Pt2Cm5O12 (C2/m) by r²SCAN -> formation energy E_f calculated with spin–orbit coupling (SOC) -2.607 eV/atom, DOS at EF with SOC 0.46 per eV per atom